LiIrBeAl (F-43m) | r2SCAN meta-GGA | formation energy from the elements -0.55 eV per atom
Zr2MoRu (Fm-3m), wavelength: 633, thickness: 10 | r2SCAN meta-GGA | mean absorption cross section per unit volume of a small sphere in water at wavelengths from 700 to 1350 nm 5.7 μm² per μm³ | avg. imaginary dielectric constant from band-to-band transitions (800–2500 nm) 32.8
Tl₂CdHfSe₄ (I-42m, #121) | r2SCAN+rVV10 | net magnetization 0.00 μB/atom
SrAl₂As₂ (R-3m, #166), temperature: 300, grain: 50 | r2SCAN meta-GGA | r2SCAN Boltzmann-transport lattice thermal conductivity κ_l along the best-conducting direction at 300 K 12.08 W/m·K | isotopically pure average lattice thermal conductivity at 300 K (r2SCAN, BTE) 11.34 W/m·K | four-phonon (4ph) share of scattering among the phonons responsible for heat transport at 300 K from the Peierls–Boltzmann equation in r2SCAN 8 % | phonon MFP at 50% of cumulative κ_L at 300 K from the Boltzmann transport equation with r2SCAN 38.2 nm | BTE-calculated LTC along the a axis at 300 K using r2SCAN 12.08 W/m·K | κ_ph(300 K) parallel to b from the Peierls–Boltzmann equation at the r²SCAN level 12.08 W/m·K